wakefieldite (VYO4), Cl replacing O | HSE06 (remark: further charges may be stable) | emission linewidth at 300 K for hole capture by the 0 charge state: 0.73 eV
orthorhombic WLa2O6 in Pmn2_1 | r²SCAN shifted to the HSE06 gap | absorption threshold for vertical transitions at α = 1 μm⁻¹: 4.51 eV | calculated absorption edge offset above Eg: 0.15 eV | absorption threshold for vertical transitions at α = 10 μm⁻¹: 5.13 eV | direct absorption coefficient at 589 nm: 0.00 per μm | maximum theoretical PV efficiency for a 0.5-micrometer-thick absorber (direct absorption only): 0.0 %
Mg3Pt4Al in P4/mmm | r²SCAN | B0: 148 GPa
(01-15)-oriented rhombohedral Ta2Ba3O8 surface in R-3m, top layer O, then 2 O, from the bulk band edges | r²SCAN | surface ionization potential (IP): 6.5 eV